Calculated properties

Compound; Space group; Method; Remark; Result
UCo4B; P6/mmm; PBEsol+SOC; doubtful; magnetic moment 0.97 μB/formula unit
Cr2GaC; P63/mmc; SCAN; in its own antiferromagnetic order; net magnetic moment 0.00 μB per formula unit